Crystal  Space group  Functional  Result
Nb₈Fe₁₅Ru  R-3m  r2SCAN  cell volume (hexagonal axes) 995.8 Å³; number of formula units Z 3; volume per atom 13.83 Å³
Bi₆Te₅Se  P3m1  PBE+D3(BJ)  cell volume (Z = 1) 394.4 Å³; volume per atom 32.87 Å³
calcite-type FeBO3  R-3c  r2SCAN+U  cell volume (hexagonal axes) 270.3 Å³; number of formula units Z 6; volume per atom 9.010 Å³
Sr₂BiNbO₆  I4/m  PBEsol  cell volume 292.2 Å³; number of atoms in the cell 20
InGaO₃  Cm  PBE  cell volume (Z = 4) 250.7 Å³
LiSr₂PdH₅  P4mm  r2SCAN  cell volume 111.4 Å³; number of formula units Z 1
CoNiGeSi  Pmc21  r2SCAN+rVV10  cell volume 98.38 Å³; number of formula units Z 2; volume per atom 12.30 Å³
TlNaCl2  P4/mmm  revPBE  cell volume 109.6 Å³; number of formula units Z 1
Nb₂CrRu  Fm-3m  TM  cell volume 241.9 Å³; number of formula units Z 4
CsPt₂S₃  R-3m  r2SCAN  cell volume (hexagonal axes, Z = 6) 936.6 Å³
Ba₃Al₃Si₂GeH₃  R3  PBE  cell volume (hexagonal axes, Z = 3) 770.3 Å³; volume per atom 21.40 Å³
Heusler TiRu₂Al  -  PET-OMat-S (machine-learned potential)  cell volume (Z = 4) 225.7 Å³